Compound  Space group  System  Theory  Remark  Result
TbPtIn  P-62m  -  r2SCAN  -  absorption of a small sphere in water (400 to 700 nm) 15 μm²/μm³; absorption of a small sphere in water (700 to 1350 nm) 7.3 μm²/μm³
LiNbO3-type MnSnO3  -  -  r2SCAN+U  -  energy above hull 14 meV/atom; density 6.23 g/cm³; formation energy with spin-orbit coupling -1.964 eV/atom
HgCd2Te2Se  Cmc21  -  r2SCAN and r2SCAN+rVV10  -  electronic permittivity 8.49; ionic permittivity 4.71; refractive index 2.91; birefringence 0.030; reflectance below the gap 0.239; electronic polarisability 33.3 Å³ per formula unit
rhombohedral ordered InAs0.2Sb0.8  R3m, #160  +4.5% (0001) biaxial strain, out-of-plane dimension fixed  PBEsol  -  density of states within about 0.2 eV of the Fermi level 0.082 states/eV per atom; energy relative to the unstrained cell 40.03 meV/atom; mean in-plane stress, positive in tension 3.843 GPa
hexagonal Zr2CSb  P6_3/mmc, #194  -  r2SCAN  without LO-TO splitting  highest zone-center phonon frequency 529 cm⁻¹
CaCuSF  P4/nmm  -  HSE06  -  calculated band gap 2.9 eV
orthorhombic BaCu2Te2  Pnma, #62  -  r2SCAN+rVV10  -  field gradient Vzz (Ba) -3.52 ×10²¹ V/m²; field gradient's asymmetry (Ba) 0.43; quadrupole coupling size (Ba) 20.1 MHz; highest NQR line (Ba) 10.4 MHz
Ca3HfZr2N6  C2/m  -  r2SCAN+SOC  The undoped crystal's own electrons and holes change the coefficient by 10 μV/K or more up to 10¹⁸ per cm³ at 900 K, and the second set's often at heavier doping and lower temperature too. Those values hang on the gap, and on giving electrons and holes the same relaxation time. r2SCAN usually makes a gap too narrow. HSE06 gives these bands a gap of 1.38 eV  undoped Seebeck coefficient with scattering by density of states (600 K) -209 μV/K; undoped Seebeck coefficient with scattering by density of states (900 K) -221 μV/K